Calculated properties

formula	space group	method	result
hexagonal Y₆WTe₂	P6̄2m	r2SCAN+rVV10	unit cell volume 249.2 Å³; number of atoms in the cell 9
cubic Y₇ThN₈	Fm3̄m	r2SCAN	unit cell volume 962.6 Å³; number of formula units Z 4
rhombohedral CdAlSbS	R3m	HISS	unit cell volume (hexagonal axes) 323.5 Å³; number of formula units Z 3; volume per atom 26.96 Å³
tetragonal HfSnTe₄	I4̄	CHGNet 0.3.0 (machine-learned potential)	unit cell volume 499.8 Å³; number of formula units Z 2; volume per atom 41.65 Å³
tetragonal GaHF₂	P4/mmm	SevenNet-0 (machine-learned potential)	unit cell volume 50.93 Å³; number of atoms in the cell 4
tetragonal TaWN	P4/nmm	PBEsol	unit cell volume (6 atoms) 73.71 Å³
NiF3	Pm-3m	PBEsol	unit cell volume 50.26 Å³; number of formula units Z 1; volume per atom 12.57 Å³
orthorhombic InGa₃N₄	Pmc2₁	r2SCAN	unit cell volume 393.9 Å³; number of formula units Z 4; volume per atom 12.31 Å³